When B4PAsSb2 (Pmm2) is calculated with PET-OMat-S (machine-learned potential), the conventional cell volume is 123.9 Å³ and the number of formula units Z is 1.